| Crystal | Space group | Method | Calculated band gap with spin-orbit coupling [eV] |
|---|---|---|---|
| LaAc3Al4O12 | R-3m | HSE06 | 5.20 |